Within r²SCAN+rVV10, La3GeSe2 in Immm, no. 71 is found to have a shear modulus of 40.0 GPa, a Young's modulus of 101 GPa, a Poisson ratio of 0.26, a density of 6.15 g/cm³, a hydrostatic bulk modulus of 68.8 GPa and a universal anisotropy index of 1.5.
Li3CuFe2O6 in C2/m, no. 12 was studied in r²SCAN+U, where its shear modulus equals 78 GPa and its Young's modulus equals 196 GPa.
Within r²SCAN, Zr4N in Pm-3m, no. 221 is found to have a shear modulus of 72.9 GPa, a Young's modulus of 186 GPa, a Poisson ratio of 0.27, a density of 6.63 g/cm³, a hydrostatic bulk modulus of 137 GPa and a universal anisotropy index of 0.33.
Within r²SCAN+U, NiCoO3 in P-1 is found to have a shear modulus of 108 GPa, a Young's modulus of 276 GPa, a Poisson ratio of 0.28, a density of 6.02 g/cm³, a hydrostatic bulk modulus of 206 GPa and a universal anisotropy index of 0.05.
Within r²SCAN, SrCaAl2Si2N6 in P1 is found to have a shear modulus of 99.7 GPa, a Young's modulus of 251 GPa, a Poisson ratio of 0.26, a density of 3.71 g/cm³, a hydrostatic bulk modulus of 175 GPa and a universal anisotropy index of 0.36.
Ca2CuO2F2 in I4/mmm, no. 139 was studied in r²SCAN, where its shear modulus equals 59.2 GPa, its Young's modulus equals 152 GPa, its Poisson ratio equals 0.28, its density equals 4.09 g/cm³, its hydrostatic bulk modulus equals 112 GPa and its universal anisotropy index equals 1.2.
Within r²SCAN+rVV10, BiAsSe3 in R3m, no. 160 is found to have a shear modulus of 20.1 GPa, a Young's modulus of 51.0 GPa, a Poisson ratio of 0.27, a density of 6.66 g/cm³, a hydrostatic bulk modulus of 32.9 GPa and a universal anisotropy index of 1.1.
Within r²SCAN+rVV10, Y3Mg2Zn9 in Immm, no. 71 is found to have a shear modulus of 45 GPa and a Young's modulus of 114 GPa.